Calculated properties

With r2SCAN+rVV10, we obtain for Ca₂BaSe₃ (space group #164) an average phonon frequency of the Ba atoms of 94 cm-1, an average phonon frequency of the Ca atoms of 168 cm-1 and an average phonon frequency of the Se atoms of 123 cm-1. With r²SCAN, we obtain for PtNbTa₃ (space group #8) a ρ_calc of 15.99 g/cc, an average nearest-neighbour interatomic distance of 2.765 angstrom, an a of 13.35 angstrom, a unit-cell parameter b of 4.672 angstrom, a unit-cell edge length c of 2.788 angstrom and a conventional unit-cell parameter β of 97.14 degrees. With r²SCAN, we obtain for MgAu4Al (space group C2/m) an Au 5d projected DOS at the Fermi level (states/eV per Au atom) of 0.057 and an Al 3p projected DOS at the Fermi level (states/eV per Al atom) of 0.31. Calculations on V 2p core-level photoemission in VInO₄ (space group #12) (reference: vanadium, in space group 229) with r²SCAN yield a BE relative to the VBM of 515.15 eV, a XPS chemical shift of 3.05 eV, a core-level shift excluding final-state screening of 1.52 eV and a relaxation contribution to the binding energy shift of 1.53 eV.